According to r²SCAN+rVV10 with HSE06 band edges, the H_i defect in Mg2Al2S5 (space group P-3m1) (optimal growth conditions for forming the defect) has a defect formation energy at mid-gap of 1.31 eV.